crystal & space group & system & theory & mean surface energy [J/m²] & mean tensile surface stress averaged over directions [N/m] \\
\hline
MnRhBi$_3$(130) slab & Cmmm & terminated by Bi over Mn, Bi and Rh and, on the other side, terminated by Bi over Bi and Rh & r²SCAN+rVV10 & 0.55 & 0.3 \\